Simulation summary

DD-r2SCANH run on LiZnPO₄ (I4̄, No. 82), under uniaxial strain of -1% in the [100] direction finished: theoretical minimum direct band gap = 9.604 eV